DFT results

With GFN1-xTB (tight binding), we obtain for Ga6PAs5 (space group R3) a lowest q = 0 optical phonon frequency ν$_{opt}$ (minus sign if imaginary) of 50.20 cm⁻¹.
Calculations on Lu2S2Te (space group Immm) with DFT-PBEsol yield a lowest q = 0 optical phonon frequency ν$_{opt}$ (minus sign if imaginary) of 34.36 cm⁻¹, a ⟨ε$_{∞}$⟩ of 7.776 and a static refractive index n(0) averaged over directions of 2.788.
Calculations on In2Ga2P3Sb (space group Cmm2) with DFT-PBEsol yield a lowest q = 0 optical phonon frequency ν$_{opt}$ (minus sign if imaginary) of 55.32 cm⁻¹, a lattice thermal conductivity at 300 K, averaged over x, y and z of 18.11 W/(m K) and a directionally averaged lattice thermal conductivity at 300 K without isotope scattering of 18.37 W/(m K).
With PET-OMat-S (machine-learned potential), we obtain for Cd3Zn2S3Se2 (space group R3m) a lowest q = 0 optical phonon frequency ν$_{opt}$ (minus sign if imaginary) of 30.00 cm⁻¹, a lattice thermal conductivity at 300 K, averaged over x, y and z of 8.725 W/(m K), an in-plane (⊥ c) lattice thermal conductivity at 300 K of 9.473 W/(m K) and a directionally averaged lattice thermal conductivity at 300 K without isotope scattering of 9.055 W/(m K).
Calculations on trigonal Al2 Ga1 In3 N6 (space group No. 156) with DFT-HSE06 yield a lowest q = 0 optical phonon frequency ν$_{opt}$ (minus sign if imaginary) of 57.23 cm⁻¹.
With DFT-PBEsol, we obtain for tetragonal Rh1 W4 (space group No. 87) a lowest q = 0 optical phonon frequency ν$_{opt}$ (minus sign if imaginary) of 106.2 cm⁻¹.
Calculations on tetragonal Al1 Cu1 Mg2 Se4 (space group No. 121) (ε$_{biax}$ = -3% in the (100) plane) with SOGGA yield a lowest q = 0 optical phonon frequency ν$_{opt}$ (minus sign if imaginary) of 51.94 cm⁻¹.
With DFT-r2SCAN, we obtain for cubic Bi1 Nb1 Os1 (space group No. 216) (constrained to the NbOsSb lattice) a lowest q = 0 optical phonon frequency ν$_{opt}$ (minus sign if imaginary) of 178.2 cm⁻¹.
With rVV10, we obtain for B19 WIr a lowest q = 0 optical phonon frequency ν$_{opt}$ (minus sign if imaginary) of 91.36 cm⁻¹.
Calculations on cubic B1 C1 La2 Rh6 (space group No. 225) (constrained to the Sm$_{2}$Rh$_{6}$BC lattice) with MACE-MPA-0 (machine-learned potential) yield a lowest q = 0 optical phonon frequency ν$_{opt}$ (minus sign if imaginary) of 82.75 cm⁻¹.
Calculations on HgTe (space group P42/mnm) with DFT (LDA) yield a lowest q = 0 optical phonon frequency ν$_{opt}$ (minus sign if imaginary) of 11.34 cm⁻¹.
Calculations on orthorhombic LaYO$_{3}$ (pressurized to 9 GPa) with r2SCAN+D3(BJ)-ATM yield a lowest q = 0 optical phonon frequency ν$_{opt}$ (minus sign if imaginary) of 74.55 cm⁻¹, a ⟨ε$_{∞}$⟩ of 4.300 and a static refractive index n(0) averaged over directions of 2.074.
With DFT-PBEsol, we obtain for trigonal ordered Cd$_{0.75}$Hg$_{0.25}$S$_{0.5}$Te$_{0.5}$ (space group No. 156) a lowest q = 0 optical phonon frequency ν$_{opt}$ (minus sign if imaginary) of 18.81 cm⁻¹.
Calculations on tetragonal Ag1 Ba2 Cu1 S4 (space group No. 123) with PET-OMAD-S (machine-learned potential) yield a lowest q = 0 optical phonon frequency ν$_{opt}$ (minus sign if imaginary) of 45.91 cm⁻¹.
With DFT-r2SCAN, we obtain for hexagonal N2 Te1 Zr2 (space group No. 194) (pressurized to 5 GPa) a lowest q = 0 optical phonon frequency ν$_{opt}$ (minus sign if imaginary) of 74.32 cm⁻¹.
With DFT-r2SCAN, we obtain for K2TlVSe4 (space group I-42m) (-2% uniaxial strain along [001]) a lowest q = 0 optical phonon frequency ν$_{opt}$ (minus sign if imaginary) of 40.44 cm⁻¹.
Calculations on tetragonal Nb1 Pt2 Zn1 (space group No. 123) (constrained to the MgNbPt$_{2}$ lattice) with DFT-r2SCAN yield a lowest q = 0 optical phonon frequency ν$_{opt}$ (minus sign if imaginary) of 79.50 cm⁻¹.
Calculations on monoclinic Ca1 Hf1 Na2 Te4 (space group No. 10) (ε$_{biax}$ = -0.8% in the (001) plane) with PET-OMAD-S (machine-learned potential) yield a lowest q = 0 optical phonon frequency ν$_{opt}$ (minus sign if imaginary) of 46.26 cm⁻¹.
With r2SCAN+D3(BJ), we obtain for Ti2SSe3 (space group Pm) (+3% uniaxial strain along [100]) a lowest q = 0 optical phonon frequency ν$_{opt}$ (minus sign if imaginary) of -66.19 cm⁻¹.
Calculations on tetragonal Hf2 Sn1 (space group No. 139) (constrained to the Ti$_{2}$Sn lattice) with MACE-MPA-0 (machine-learned potential) yield a lowest q = 0 optical phonon frequency ν$_{opt}$ (minus sign if imaginary) of 149.7 cm⁻¹.
With SevenNet-l3i5 (machine-learned potential), we obtain for orthorhombic Ga1 O4 Ta1 (space group No. 65) a lowest q = 0 optical phonon frequency ν$_{opt}$ (minus sign if imaginary) of 86.62 cm⁻¹.
With GFN1-xTB (tight binding), we obtain for orthorhombic C4 Ti3 V1 (space group No. 65) a lowest q = 0 optical phonon frequency ν$_{opt}$ (minus sign if imaginary) of 193.8 cm⁻¹.
With GFN1-xTB (tight binding), we obtain for orthorhombic As3 B4 N1 (space group No. 38) a lowest q = 0 optical phonon frequency ν$_{opt}$ (minus sign if imaginary) of 59.25 cm⁻¹.
With EAM (force field), we obtain for monoclinic Ag1 Au2 (space group No. 12) a lowest q = 0 optical phonon frequency ν$_{opt}$ (minus sign if imaginary) of 67.12 cm⁻¹.